Simulation summary

| crystal | theory | remark | valence offset (film less substrate) [eV] | conduction offset (film less substrate) [eV] |
|---|---|---|---|---|
| cubic HfPdSn(110)/half-Heusler HoNiSb(110) interface | r2SCAN+rVV10 with HSE06 band edges | 4f levels left out | 0.07 | 0.24 |
| monoclinic ZrSe₃(001)/hexagonal CuScO₂(112̄0) interface | r2SCAN+rVV10 with HSE06 band edges | - | -0.43 | -3.14 |
| zircon-type TaBO₄(110)/monoclinic La₂Si₂O₇(001) interface | r2SCAN+rVV10 with HSE06 band edges | - | -1.03 | -2.68 |
| Fm-3m Xe(110) on Ibam SiSe2(010) | r2SCAN+rVV10 with HSE06 band edges | - | -1.84 | 2.47 |
| TiO₂(101) [P4₂/mnm]/orthorhombic BaPdS₂(010) interface | r2SCAN+rVV10 with HSE06 band edges | - | -2.10 | 0.08 |
| tetragonal CdSnAs₂(110)/cubic CdSe(110) interface | r2SCAN+rVV10 | not checked against measurements | 0.70 | -0.21 |
| zinc-blende BeTe(110)/trigonal CaMg₂N₂(101̄1) interface | r2SCAN+rVV10 with HSE06 band edges | - | -0.67 | -1.60 |
| orthorhombic Sr₂SnS₄(010)/orthorhombic Sb₂Se₃(100) interface | r2SCAN+rVV10 with HSE06 band edges | - | -0.22 | 2.03 |
| cubic Y₂O₃(110)/rhombohedral NaLuS₂(101̄1) interface | r2SCAN+rVV10 with HSE06 band edges | - | -1.84 | 0.59 |
| hexagonal WSe₂(0001)/triclinic Ca₂V₂O₇(001) interface | r2SCAN+rVV10 with HSE06 band edges | - | 2.68 | -0.41 |
| fluorite-type HgF₂(100)/cubic SrS(100) interface | r2SCAN+rVV10 with HSE06 band edges | - | -1.67 | -2.61 |
| cubic AlAs(110)/cubic HfO₂(110) interface | r2SCAN+rVV10 with HSE06 band edges | - | 3.18 | -0.270 |
| β-BaCu₄S₃(010)/rhombohedral RbLuO₂(101̄4) interface | r2SCAN+rVV10 with HSE06 band edges | - | 1.74 | -2.56 |
| tetragonal AlInP₂(100) [zincblende (110)]/tetragonal InGaAs₂(100) [zincblende (110)] interface, fit 2 | r2SCAN+rVV10 | not checked against measurements | -0.78 | 0.79 |
| orthorhombic Ca₂SnO₄(010)/perovskite LaRhO₃(110) interface | r2SCAN+rVV10 with HSE06 band edges | - | -2.09 | 0.24 |
| P-1 HfZrO4(001) [baddeleyite (001)] on Fm-3m HfO2(110) | r2SCAN+rVV10 with HSE06 band edges | - | -0.18 | -0.24 |
| cubic ZnGa₂O₄(100)/spinel Co₃O₄(100) interface | r2SCAN+rVV10 with HSE06 band edges | - | -1.49 | -0.269 |
| cubic Ge(110)/tetragonal AlInP₂(100) [zincblende (110)] interface, fit 3 | DFT-HSE06 | this method missed its lab check | 1.22 | -0.25 |
| tetragonal CsN₃(110)/hexagonal MoTe₂(0001) interface, fit 2 | r2SCAN+rVV10 with HSE06 band edges | - | 0.112 | 4.31 |
| trigonal MgO₂H₂(0001)/tetragonal MgAs₄(100) interface | r2SCAN+rVV10 with HSE06 band edges | - | -3.38 | 1.76 |
| Pnma SrGd2O4(001) on F-43m CdS(110) | r2SCAN+rVV10 with HSE06 band edges | 4f levels left out | -0.230 | 2.75 |
| cubic AlSb(110)/PbFCl-type BaHBr(001) interface | r2SCAN+rVV10 with HSE06 band edges | - | 1.13 | -1.40 |
| cubic CaO(100)/monoclinic ScNbO₄(111̄) interface | r2SCAN+rVV10 with HSE06 band edges | - | 0.740 | 0.916 |